N12 run on zinc actinium oxide ZnAc2O4 [I4/mmm] finished: conduction-band effective mass = 0.51 m_e
r2SCAN+rVV10 run on FrCsPb2F6 [Fm-3m] finished: conduction-band effective mass = 0.42 m_e
r2SCAN+U run on radium manganese oxide RaMnO3 [P63/mmc] finished: conduction-band effective mass = 1.90 m_e
r2SCAN+rVV10 run on Pb3GaCl7 [C2/m] finished: conduction-band effective mass = 1.20 m_e
DFT (r2SCAN) run on C1 Na1 O3 Tl1 [C2/m] finished: conduction-band effective mass = 0.47 m_e
rev-vdW-DF2 run on As4 Se5 [P21/m] finished: conduction-band effective mass = 0.37 m_e
r2SCAN+rVV10 run on CsRb2Ag3P2 [R-3m] finished: conduction-band effective mass = 0.36 m_e
DFT (r2SCAN) run on magnesium tin molybdenum oxide MgSnMoO6 [P42nm] finished: conduction-band effective mass = 1.00 m_e